Simulation summary

- Pd<sub>3</sub>In in Pm-3m: OFR2 unit cell volume 62.87 Å³, number of atoms in the cell 4, volume per atom 15.72 Å³
- PbGeSi4 in P3m1: CHGNet 0.3.0 (machine-learned potential) (remark: doubtful: it relaxed to a cell whose proportions differ from the given one's by over 8%) unit cell volume (6 atoms) 143.8 Å³